DFT results

According to RPBE, a (111) slab of A15 V3Co (slab: large) has a RPBE adsorption energy of S of -3.319 eV.